Task: estimate the r2SCAN+U result for orthorhombic SrV₁₀O₁₅ (space group Cmce).
Answer: energy of a vacancy of O in a face 4.35 eV